First-principles data

Task: estimate the HSE06 result for Ni2HfO3(O2) [Pnnm].
Answer: volume of the unit cell (32 atoms) 312.3 Å³

Q: What does r²SCAN give for Ca2OSe [Pmmn]?
A: The volume of the unit cell (Z = 2) is 163.6 Å³.

Task: estimate the r²SCAN result for SrBi2O6 [P-31m].
Answer: volume of the unit cell (9 atoms) 144.3 Å³ and volume per atom 16.03 Å³

Q: What does SevenNet-0 (machine-learned potential) give for CuGaTi2O6 [R3]?
A: The volume of the unit cell (hexagonal axes) is 317.0 Å³ and the number of atoms in the cell is 30.

Q: What does MACE-MPA-0 (machine-learned potential) give for AuPb2Sn2 [Ccc2]?
A: The volume of the unit cell (20 atoms) is 563.7 Å³.

Q: What does GGA-PBEsol give for Sr5Re5Si6 [Cm]?
A: The volume of the unit cell is 757.4 Å³ and the number of atoms in the cell is 32.

Q: What does r²SCAN give for ZrTi5Co4 [P4/mmm]?
A: The volume of the unit cell is 146.3 Å³, the number of formula units Z is 1 and the volume per atom is 14.63 Å³.

Q: What does r²SCAN give for Ba2AgCu4Sb3 [P-4m2]?
A: The volume of the unit cell is 229.0 Å³ and the number of formula units Z is 1.

Q: What does r²SCAN give for YSc2Ag [Immm]?
A: The volume of the unit cell is 196.4 Å³ and the number of formula units Z is 2.

Q: What does MACE-MPA-0 (machine-learned potential) give for 3C-aluminum nitride?
A: The volume of the unit cell is 85.68 Å³ and the number of atoms in the cell is 8.

Q: What does SevenNet-0+D3(BJ) (machine-learned potential) give for KRb3Ni2O4 [Amm2]?
A: The volume of the unit cell (20 atoms) is 435.9 Å³.

Q: What does MACE-MPA-0 (machine-learned potential) give for Y4TeS4 [P-1]?
A: The volume of the unit cell is 233.7 Å³ and the number of atoms in the cell is 9.